First-principles data

Within HSE, HgPdF4 (I4/mcm) is found to have a calculated min. direct gap of 2.25 eV.
Within HSE, BiCuSe2 (R-3m) is found to have a calculated min. direct gap of 1.02 eV.
In the lab, PbSeO3 (P21/m) shows a band gap of 3.17 eV. Within GGA-PBE, PbSeO3 (R3m) is found to have a calculated min. direct gap of 2.29 eV.
Within vdW-DF-cx, KBaBi (F-43m) is found to have a calculated min. direct gap of 1.28 eV.